Formula & Symmetry & Method & Result & observed \\
\hline
alpha′-Ga₂S₃ & Cc & HSE & calculated direct gap Eg^dir 2.93 eV; density 3.51 g/cc; formation energy with respect to competing phases -27 meV atom⁻¹ & band gap 2.8 eV, density 3.65 g/cm³ (298 K) \\
Ba2GaSbS5 & Pnma & HSE & calculated direct gap Eg^dir 3.06 eV; calculated Eg^SOC 2.99 eV; calculated SOC-corrected minimum direct gap 2.99 eV & - \\